Calculated properties

Rb2PdAs2 (space group Cmcm)
functional: r²SCAN
net magnetic moment: 0.00 μB per formula unit

KVO2 (space group I-42d)
functional: GGA-PBE
net magnetic moment: 2.0 μB per formula unit

IrCoGa2 (space group P4/mmm)
functional: r²SCAN+SOC
remark: other calculations of this phase find no net moment
net magnetic moment: 0.59 μB per formula unit

Sc2NiGe6 (space group C2/m)
functional: r²SCAN
net magnetic moment: 0.00 μB per formula unit